Computed values

formula & space group & method & result \\
\hline
Pb$_{5}$S$_{2}$SeTe$_{2}$ & I4mm & MACE-MPA-0 (machine-learned potential) & unit-cell volume 634.5 Å³; number of atoms in the cell 20 \\
LiSbS$_{2}$ & P3m1 & DFT (PBEsol) & unit-cell volume (4 atoms) 98.60 Å³ \\
Ti$_{2}$CdSi & P4/mmm & DFT (PBEsol) & unit-cell volume (4 atoms) 63.87 Å³ \\
CrTiZrN$_{3}$ & I4mm & DFT (PBEsol) & unit-cell volume 120.9 Å³; number of formula units Z 2 \\
Pb2ZnSSe2 & I-4m2 & r2SCAN meta-GGA & unit-cell volume (12 atoms) 381.1 Å³; volume per atom 31.75 Å³ \\
C11b CuZr$_{2}$ & - & MACE-MPA-0 (machine-learned potential) & unit-cell volume 117.4 Å³; number of formula units Z 2 \\
ZrTiO$_{4}$ (zirconium titanate) & I-4m2 & DFT (PBE) & unit-cell volume (12 atoms) 157.6 Å³ \\
InGaSeTe & Pbcm & DFT (PBEsol) & unit-cell volume 421.4 Å³; number of formula units Z 4 \\
Sc$_{3}$GeTe$_{2}$ & Immm & HSE06 hybrid DFT & unit-cell volume (Z = 2) 286.0 Å³ \\
K3Be2ZnSb3 & P-6m2 & r2SCAN meta-GGA & unit-cell volume 262.2 Å³; number of atoms in the cell 9 \\
C$_{6}$H$_{7}$NBrCl & Pca2$_{1}$ & r²SCAN+rVV10 & unit-cell volume (64 atoms) 713.6 Å³; volume per atom 11.15 Å³ \\
Pb$_{4}$S$_{3}$Te & C2/c & DFT (PBEsol) & unit-cell volume (32 atoms) 880.2 Å³ \\
BaCu2SnS4 & P3121 & r2SCAN meta-GGA & unit-cell volume (24 atoms) 555.6 Å³ \\
Sc$_{6}$NiPd$_{2}$Zn$_{3}$ & Cmmm & r2SCAN meta-GGA & unit-cell volume (24 atoms) 427.0 Å³ \\
Au4Ag & C2/m & r2SCAN meta-GGA & unit-cell volume (10 atoms) 174.8 Å³ \\
Sc2InAl3N6 & P3m1 & DFT (PBEsol) & unit-cell volume 119.7 Å³; number of formula units Z 1 \\